First-principles data

Calculations on K2BaS2 (I4/mmm) with PET-OMat-S (machine-learned potential) (remark: doubtful: the cell is unstable against strain in DFT) yield a C11 of 53.30 GPa, a C12 of 8.03 GPa, a C13 of 9.08 GPa, a C33 of 68.25 GPa and a C44 of -28.09 GPa.